{"formula": "Ag3AsS4", "sg": "I-42m", "case": "element: Ag", "xc": "PET-MAD, harmonic, on a structure that the potential relaxed and DFT didn't", "ω_upper/ω_lower of the lowest phonon gap (MLIP, 1 if none)": 1.19, "MLIP zero-point energy E_ZPE [meV/atom]": 30.6, "vibrational entropy at 298 K by a learned potential [J/(mol K)]": 320.0, "average vibrational frequency of Ag from a machine-learning potential [cm⁻¹]": 63, "force constant averaged over Ag atoms (ML potential) [N/m]": 41, "1D u_rms (Ag, 0 K, ML potential) [Å]": 0.0608}